DFT results

compound, symmetry, functional, result
NbAu2Zn, Fm-3m, DFT (PBEsol), unit cell volume (Z = 4) 263.8 Å³
WCl3, Pm-3m, DFT (PBEsol), unit cell volume 104.8 Å³; number of formula units Z 1
MnRhNiSi, F-43m, RPBE, unit cell volume (Z = 4) 207.7 Å³; volume per atom 12.98 Å³
Ga4Al2AsP5, P1, MACE-MPA-0 (machine-learned potential), unit cell volume (12 atoms) 256.2 Å³